r2SCAN meta-GGA run on ScNi9Zn2 (P4/mmm) finished: energy above hull = 44 meV/atom, cohesive energy = 4.26 eV/atom, states at Fermi level = 0.68 per eV per atom, unenhanced Sommerfeld coefficient = 19.1 mJ/(mol K²), density = 8.49 g/cm³
r2SCAN, harmonic run on Zn4RbP3 (P4/mmm) finished: ratio of the lowest phonon gap's upper edge to its lower (1 if there is no gap) by r2SCAN = 1, zero-point energy by r2SCAN = 30.5 meV per atom, vibrational entropy at 298 K by r2SCAN = 289.6 J/(mol K)
r2SCAN meta-GGA run on Ag3Au4In (I4/mmm) finished: energy above hull = 19 meV/atom, cohesive energy = 3.20 eV/atom, states at Fermi level = 0.25 per eV per atom, unenhanced Sommerfeld coefficient = 4.72 mJ/(mol K²), density = 14.23 g/cm³, formation energy with spin-orbit coupling = -0.108 eV/atom
r2SCAN meta-GGA run on non-crystalline Ni–Zr (67 at.% Ni and 33 at.% Zr) (remark: a learned potential made the glass; some cells are partly ordered) finished: states at Fermi level = 0.72 per eV per atom, bare Sommerfeld coefficient = 2.0 ×10⁻⁴ k_B/K per atom
r2SCAN meta-GGA run on Ga4Mn (Im-3m) finished: isochoric heat capacity (50 K) = 39.0 J/(mol K), isochoric heat capacity (100 K) = 78.0 J/(mol K), isochoric heat capacity (200 K) = 107.5 J/(mol K), isochoric heat capacity (298 K) = 116.5 J/(mol K), isochoric heat capacity (600 K) = 122.5 J/(mol K), isochoric heat capacity (1000 K) = 124.0 J/(mol K)
r2SCAN meta-GGA run on AlNi14Nb (P4/mmm) finished: energy above hull = 47 meV/atom, cohesive energy = 4.84 eV/atom, states at Fermi level = 1.03 per eV per atom, unenhanced Sommerfeld coefficient = 38.9 mJ/(mol K²), density = 8.86 g/cm³
PBEsol+DMFT run on In2AuAg2Co (P3m1), with the lattice vectors of CoAg2CuIn2 finished: electronic heat capacity coefficient γ = 51.750 mJ/(mol K²)
r2SCAN meta-GGA run on PdRhV (Cmcm) finished: energy above hull = 34 meV/atom, cohesive energy = 5.08 eV/atom, states at Fermi level = 0.68 per eV per atom, unenhanced Sommerfeld coefficient = 4.83 mJ/(mol K²), density = 10.37 g/cm³